First-principles data

Within r2SCAN, Ag2Cu2La3 (C2/m) is found to have a unit cell volume of 355.9 Å³, a number of atoms in the cell of 14 and a volume per atom of 25.42 Å³.
Ag2ReCl6 (silver hexachlororhenate(IV)) (R-3) was studied in HSE06+D3, where its unit cell volume (hexagonal axes, 27 atoms) equals 608.9 Å³.
Within PET-OMat-S (machine-learned potential), CuGe8Hf4Ni3 (I-42m) is found to have a unit cell volume (32 atoms) of 515.1 Å³ and a volume per atom of 16.10 Å³.
Within HSE06, Cl4CuSc (I-4) is found to have a unit cell volume of 358.1 Å³ and a number of formula units Z of 2.
Within PBE, IInLi2O6 (R3) is found to have a unit cell volume (hexagonal axes) of 363.6 Å³ and a number of atoms in the cell of 30.
ordered Hf0.5Zr0.5N (P63/mmc) was studied in r2SCAN, where its unit cell volume equals 95.05 Å³ and its number of atoms in the cell equals 8.
Within HSE06, Al3As3MgTe (Pca21) is found to have a unit cell volume of 804.2 Å³, a number of formula units Z of 4 and a volume per atom of 25.13 Å³.
Within r2SCAN+rVV10, GaAlTe2 (P-6m2) is found to have a unit cell volume of 247.8 Å³ and a number of formula units Z of 2.
MoNi (P-6m2) was studied in rev-vdW-DF2, where its unit cell volume (Z = 1) equals 26.51 Å³.
La4SiSbTe2 (P2/m) was studied in r2SCAN+rVV10, where its unit cell volume equals 267.0 Å³, its number of formula units Z equals 1 and its volume per atom equals 33.37 Å³.
Within MACE-MPA-0 (machine-learned potential), BCo2Mn (Pnma) is found to have a unit cell volume (16 atoms) of 154.4 Å³.
Within r2SCAN, FNiO3Sr2 (P4/nmm) is found to have a unit cell volume (Z = 2) of 186.0 Å³ and a volume per atom of 13.28 Å³.
Within r2SCAN, AlLaN4Sc2 (Pmmm) is found to have a unit cell volume (8 atoms) of 99.96 Å³.
CoFeMnNi5 (P4/mmm) was studied in PBEsol, where its unit cell volume (8 atoms) equals 85.36 Å³ and its volume per atom equals 10.67 Å³.
Mo8Si15As (P4mm) was studied in LDA, where its unit cell volume equals 316.3 Å³ and its number of formula units Z equals 1.
AgHgNb3 (Fmm2) was studied in BEEF-vdW, where its unit cell volume equals 379.8 Å³, its number of atoms in the cell equals 20 and its volume per atom equals 18.99 Å³.
VN2O7 (P21/c) was studied in r2SCAN+U+rVV10, where its unit cell volume equals 518.0 Å³ and its number of atoms in the cell equals 40.
Within PET-OMAD-S (machine-learned potential), As4Sb2Sr3Zn6 (C2/m) is found to have a unit cell volume (Z = 2) of 698.6 Å³.
Within r2SCAN, AgGaS3Zn (Cm) is found to have a unit cell volume of 250.4 Å³ and a number of formula units Z of 2.
CoNiSn (P3m1) was studied in PBEsol, where its unit cell volume (6 atoms) equals 79.72 Å³ and its volume per atom equals 13.29 Å³.
Within SCAN, L12 zirconium trialuminide is found to have a unit cell volume of 67.78 Å³ and a number of atoms in the cell of 4.
Within r2SCAN, Ga2In4O9 (Cmcm) is found to have a unit cell volume (Z = 4) of 726.0 Å³ and a volume per atom of 12.10 Å³.
Within r2SCAN, PdSn (P63/mmc) is found to have a unit cell volume of 80.48 Å³, a number of formula units Z of 2 and a volume per atom of 20.12 Å³.
Within r2SCAN, Ti8O15 (C2/m) is found to have a unit cell volume of 559.4 Å³ and a number of formula units Z of 2.